Formula  Symmetry  Functional  Remark  Mean linear expansion coefficient α at 300 K [10⁻⁶/K]  Average Grüneisen parameter at 300 K
GaB3P2Sb2  #35  DFT-PBEsol  doubtful: differences from other cells or methods may come from unequal k-meshes, smearings or other settings  4.466  0.747